Task: estimate the r2SCAN shifted to the HSE06 gap result for Na10SrSn12 [I-43m].
Answer: refractive index at long wavelengths 3.84, electronic permittivity 14.8, refractive index at 589 nm 4.91, onset of direct absorption at 1 per μm 1.05 eV, calculated onset above band gap 0.03 eV and onset of direct absorption at 10 per μm 1.33 eV

Task: estimate the r2SCAN + spin-orbit coupling result for electron carriers in scandium dioxide [C2/m].
Answer: Seebeck coefficient at 300 K (doping 1e+18 per cm³) -692 μV/K, Seebeck coefficient at 300 K (doping 1e+19 per cm³) -494 μV/K, Seebeck coefficient at 300 K (doping 1e+20 per cm³) -297 μV/K and Seebeck coefficient at 300 K (doping 1e+21 per cm³) -114 μV/K

Task: estimate the r2SCAN + spin-orbit coupling result for p-type carriers in disodium diselenide [P6_3/mmc] (remark: The undoped crystal's own electrons and holes change the coefficient by 10 μV/K or more up to 10¹⁸ per cm³ at 600 K and up to 10¹⁹ at 900 K, and the second set's often at heavier doping and lower temperature too. Those values, of which some even have their sign reversed, hang on the gap, and on giving electrons and holes the same relaxation time. r2SCAN usually makes a gap too narrow. HSE06 gives these bands a gap of 1.27 eV).
Answer: highest power factor over relaxation time (300 K) 14 ×10¹⁰ W/(m K² s), highest power factor over relaxation time (600 K) 38 ×10¹⁰ W/(m K² s) and highest power factor over relaxation time (900 K) 55 ×10¹⁰ W/(m K² s)

Task: estimate the PBEsol result for Mo3Ge2Si4 [C222].
Answer: volume 13.8 Å³ per atom

Q: What does r²SCAN give for TiTaVRh [P4mm]?
A: The elastic constant (C11) is 281 GPa, the elastic constant (C12) is 147 GPa, the elastic constant (C44) is 74.2 GPa and the elastic constant (C66) is 77.9 GPa.

Q: What does r2SCAN+rVV10 give for CsBePaSe4 [P2_1/m]?
A: The quadrupole coupling size (Be) is 0.162 MHz, the highest NQR line (Be) is 0.088 MHz, the field gradient Vzz (Pa) is -36.9 ×10²¹ V/m² and the field gradient's asymmetry (Pa) is 0.98.

Task: estimate the r²SCAN result for NaLi2AsO4 [Pmn2_1].
Answer: largest shear thickness coupling k2 12.1 %, largest clamped film e31f 0.76 C/m² and largest harvesting figure 9.9 GPa

Task: estimate the r2SCAN with HSE06 band edges result for Mg on the Ag site in AgMg2InS4 [I-42m] (in the growth that favours it most) (remark: further charges may be stable).
Answer: formation energy with Fermi level at valence band top (charge +1) -1.32 eV and formation energy with Fermi level at valence band top (charge -1) 4.81 eV